Within r²SCAN+rVV10, Ag2BaSSe (I4cm) is found to have a calculated energy gap of the non-polar reference of 0.20 eV.